Formula  Space group  Case  Method  Remark  Result  expt.
VPd2  No. 71  -  r²SCAN  -  net spin moment 0.00 μB per atom  -
CoGe2  P42/mnm  -  GGA-PBEsol  -  heat of formation -0.13 eV/atom  -
BaSrRhO3  No. 12  for T = 300 K  r²SCAN  -  cubic anharmonic force as a percentage of the harmonic force at classical thermal displacements 18; percent 4-phonon contribution to τ⁻¹ of heat-carrying phonons 6; coherences' conductivity κC as a percentage of total lattice thermal conductivity 4  -
ScGaN2  No. 166  (10-10)-oriented surface, slab thickness = 3.6 Å  GGA-PBEsol  -  computed minimum vertical band gap 1.337 eV  -
Zn2Ga2Sn2BiSb5  No. 5  -  GGA-PBEsol  -  polycrystalline shear wave velocity 1.929 km s⁻¹; elastic-constant Debye temperature TD 204.5 K  -
AgF2  Immm  -  r2SCAN+rVV10  -  Neel temperature 24 K; mean-field estimate of the ordering temperature 159 K; paramagnetic Curie–Weiss temperature -139 K; magnon bandwidth W 85 meV; highest magnon speed 36 km s⁻¹  AgF2 (orthorhombic, Pbca): Néel temperature 163 K
TaPd2  No. 139  -  r²SCAN  -  heat of formation -0.45 eV/atom  -
Au6Zn2In  No. 12  -  r²SCAN  -  average QTAIM atomic volume of Au 19.8 Å³; average QTAIM atomic volume of Zn 11.6 Å³; average QTAIM atomic volume of In 16.0 Å³  -
In2SnTe4  No. 82  -  r²SCAN  -  powder d_eff 255 pm/V; largest nonlinear optical coefficient d with fundamental and second harmonic polarised in the same direction 349 pm/V; Miller's rule coefficient Δ 0.119 pm/V  -
NdPdTl  No. 189  -  r²SCAN  metallic, and in good metals electrons carry most of the heat  K/μ 3.13; P-wave velocity VP 3.38 km s⁻¹; transverse wave speed cT 1.60 km s⁻¹; Debye-averaged speed of sound 1.80 km s⁻¹; θ_Debye 187 K; minimum phonon thermal conductivity 0.45 W m-1 K-1  -
HfAg  No. 11  -  HSE12s  -  volume per atom 20.2 Å^3/atom  -
PbTi2SnO6  No. 38  -0.5% strain applied along the [100] axis  HSE  -  volume per atom 13.6 Å^3/atom  -
C8H6Br2Cl2CuN4  No. 14  (011)-oriented surface, top layer Cl, then N, half a plane of C2H2, C, Cl and C, from the bulk band edges  HSE  -  valence band maximum below the vacuum level 6.73 eV  -
Ag5Au5Ga2  No. 12  -  r²SCAN  -  volume per atom 17.4 Å^3/atom  -
BaCu3Si  No. 129  -  r²SCAN  -  partial DOS of Ba 5d states at EF per eV and Ba atom 0.87; partial DOS of Cu 3d states at EF per eV and Cu atom 0.055; partial DOS of Si 3p states at EF per eV and Si atom 0.23  -
In3SeS3  No. 217  -  r²SCAN  -  partial DOS of In 5s states at EF per eV and In atom 0.28; partial DOS of In 5p states at EF per eV and In atom 0.069; partial DOS of Se 4p states at EF per eV and Se atom 0.34; partial DOS of S 3p states at EF per eV and S atom 0.13  -